Formula	Symmetry	System	Method	Result
KPrF4	Pnma	at 600 K	DFT-r2SCAN	median heat-carrier speed in the most thermally conductive direction 2.0 km/s; median lifetime of heat-carrying phonons along the direction of highest thermal conductivity 1.5 ps
AgAuP3 (silver gold phosphide)	C2/m	at 300 K	DFT-r2SCAN	median heat-carrier speed in the most thermally conductive direction 1.6 km/s; median lifetime of heat-carrying phonons along the direction of highest thermal conductivity 8.0 ps
AlSiS	R-3m	at 600 K	r²SCAN+rVV10	median heat-carrier speed in the most thermally conductive direction 2.9 km/s; median lifetime of heat-carrying phonons along the direction of highest thermal conductivity 9.3 ps
SrAl2S4 (strontium aluminum sulfide)	Cccm	at 600 K	DFT-r2SCAN	median v_g of heat-carrying phonons along the direction of lowest κ 2.1 km/s; τ_median of heat carriers along the axis of smallest κ 4.5 ps